formula & symmetry & method & result \\
\hline
Y4Co4Ga & C2/m & r2SCAN+rVV10 & surface energy of the most stable facet and termination 1.11 J/m^2 \\
La3GaN & Pm-3m & DFT (r2SCAN) & surface energy of the most stable facet and termination 0.71 J/m^2; work function Φ for the most stable facet and termination 2.56 eV \\